Calculated properties

With r2SCAN+rVV10, we obtain for AgAuGa₂Te₄ (I-4) (at T = 300 K) a lattice heat conductivity of 0.56 W m-1 K-1, a lattice thermal conductivity without isotope scattering of 0.56 W m-1 K-1, a κ_lat (grain size 100 nm) of 0.46 W m-1 K-1, a thermal diffusivity of the lattice of 0.41 mm²/s, a CV per unit volume of 1.34 MJ/(m³ K) and a heat-capacity-weighted phonon–phonon linewidth in per cent of frequency of 6.5. With r2SCAN+rVV10, we obtain for Ag2BiInS4 (Pmn21) (at 300 K) a κL,a of 0.68 W m-1 K-1, a lattice thermal conductivity along the b axis of 0.33 W m-1 K-1 and a κL along c of 0.44 W m-1 K-1.